Crystal  Space group  Method  Result
Al1 Sc1 Te3  No. 40  r2SCAN+rVV10  unit cell volume 667.8 Å³; number of atoms in the cell 20; volume per atom 33.39 Å³
C1 Ge5 Si4 Zr2  No. 156  PET-OMat-S (machine-learned potential)  unit cell volume 243.8 Å³; number of atoms in the cell 12
Au4 Ti1  No. 87  PBEsol  unit cell volume 165.2 Å³; number of formula units Z 2; volume per atom 16.52 Å³
As1 P1 S4 Y6  No. 12  r2SCAN+D3(BJ)  unit cell volume (Z = 2) 520.5 Å³; volume per atom 21.69 Å³
NaEuTl2  P4/mmm  PBE  unit cell volume 118.4 Å³; number of formula units Z 1; volume per atom 29.59 Å³
CsMg2Be2As3  Pmmm  r²SCAN  unit cell volume (Z = 1) 186.2 Å³
rock-salt yttrium monoselenide  No. 225  r²SCAN  unit cell volume 190.5 Å³; number of atoms in the cell 8
Sn2SSe  R-3m  MACE-MPA-0 (machine-learned potential)  unit cell volume (hexagonal axes, 12 atoms) 317.2 Å³
B2 Ir5 Mg2 Zn1  No. 127  r²SCAN  unit cell volume (20 atoms) 257.4 Å³; volume per atom 12.87 Å³
S1 Sc4 Se4  No. 12  r²SCAN  unit cell volume 388.8 Å³; number of atoms in the cell 18; volume per atom 21.60 Å³
Hf1 Mo1 P1  No. 129  r²SCAN  unit cell volume (6 atoms) 103.1 Å³; volume per atom 17.19 Å³
Cr1 Ge1 Te2  No. 58  PBEsol  unit cell volume (8 atoms) 194.0 Å³; volume per atom 24.25 Å³
O8 Si2 Sn1 Ti1  No. 6  PBE  unit cell volume (12 atoms) 117.7 Å³; volume per atom 9.807 Å³
B3 C13 K2  No. 191  r²SCAN  unit cell volume (Z = 2) 483.8 Å³; volume per atom 13.44 Å³
Nb2 S11 Tl4  No. 2  optB86b-vdW  unit cell volume 866.0 Å³; number of atoms in the cell 34; volume per atom 25.47 Å³
Gd2 Ni1 O5 Sr1  No. 71  PBEsol  unit cell volume (Z = 2) 237.7 Å³; volume per atom 13.20 Å³